According to r2SCAN, VCrIrAl (F4̄3m) has an avg. Bader vol. (V) of 9.7 Å³, an avg. Bader vol. (Cr) of 12.4 Å³, an avg. Bader vol. (Ir) of 25.9 Å³ and an avg. Bader vol. (Al) of 5.6 Å³.
At the r2SCAN level, double perovskite Ba₂CaOsO₆ shows an avg. Bader vol. (Ba) of 22.9 Å³, an avg. Bader vol. (Ca) of 10.6 Å³, an avg. Bader vol. (Os) of 9.7 Å³ and an avg. Bader vol. (O) of 13.4 Å³.
At the r2SCAN level, CaRh₂O₆ (P3̄1m) shows an avg. Bader vol. (Ca) of 12.3 Å³, an avg. Bader vol. (Rh) of 10.3 Å³ and an avg. Bader vol. (O) of 13.5 Å³.
According to r2SCAN, Ba₄AgBi₃O₁₂ (Im3̄m) has an avg. Bader vol. (Ag) of 14.1 Å³, an avg. Bader vol. (Ba) of 23.8 Å³, an avg. Bader vol. (Bi) of 12.6 Å³ and an avg. Bader vol. (O) of 14.1 Å³.
At the r2SCAN+rVV10 level, Rb₂Te₂ (Pbam) shows an avg. Bader vol. (Rb) of 27.9 Å³ and an avg. Bader vol. (Te) of 49.3 Å³.
At the r2SCAN level, TiTaNb₂C₄ (P2/m) shows an avg. Bader vol. (Ti) of 8.0 Å³, an avg. Bader vol. (Ta) of 10.6 Å³, an avg. Bader vol. (Nb) of 10.8 Å³ and an avg. Bader vol. (C) of 11.9 Å³.
At the r2SCAN level, TaCo₄Pd (F4̄3m) shows an avg. Bader vol. (Ta) of 13.7 Å³, an avg. Bader vol. (Co) of 11.3 Å³ and an avg. Bader vol. (Pd) of 16.2 Å³.
According to r2SCAN+rVV10, Fr₂LiAlAs₂ (Ibam) has an avg. Bader vol. (Fr) of 41.5 Å³, an avg. Bader vol. (Li) of 4.0 Å³, an avg. Bader vol. (Al) of 7.8 Å³ and an avg. Bader vol. (As) of 42.2 Å³.